{"formula": "AuInMnPd", "sg": "F-43m", "xc": "r²SCAN", "states at the Fermi level per eV per atom of its element (Mn 3d)": 0.33, "states at the Fermi level per eV per atom of its element (Pd 4d)": 0.21, "states at the Fermi level per eV per atom of its element (Au 5d)": 0.079, "states at the Fermi level per eV per atom of its element (In 5s)": 0.080, "states at the Fermi level per eV per atom of its element (In 5p)": 0.45}
{"formula": "CaIr4LaSi4", "sg": "P4/mmm", "xc": "r²SCAN", "resistivity times mean free path along worst axis [×10⁻¹⁶ Ω m²]": 23.9}
{"formula": "Sn2Si4C3Ge3", "sg": "Pmm2", "case": "+2% biaxial strain in the (010) plane, other dimensions held", "xc": "LDA", "density of states within about 0.4 eV of the Fermi level [states/eV per atom]": 0.049}
{"formula": "R-3 MnTiO3(01-12) on top of Cm AlGa3N4(010) [wurtzite (11-20)]", "xc": "r2SCAN+rVV10 with HSE06 band edges", "valence offset (film less substrate) [eV]": 0.26, "conduction offset (film less substrate) [eV]": -0.12}
{"formula": "B20 GeRu", "sg": "P213", "case": "point defect V_Ge", "xc": "r2SCAN with HSE06 band edges", "unpaired electrons (charge 0)": 0.00, "unpaired electrons (charge -1)": 1}
{"formula": "lead diselenide", "sg": "Pa-3", "xc": "r²SCAN", "lowest optical phonon at the zone centre (negative if imaginary) [cm⁻¹]": 17.73}
{"formula": "Cd2O5U", "sg": "C2/c", "xc": "HSE", "electronic permittivity": 4.08, "refractive index": 2.02, "birefringence": 0.084, "reflectance below the gap": 0.114, "electronic polarisability [Å³ per formula unit]": 14.2}
{"formula": "F6Tl2V", "sg": "Fm-3m", "case": "under uniaxial strain of +0.8% in the [111] direction", "xc": "PBEsol+SOC", "net magnetic moment [μB per atom]": 0.11}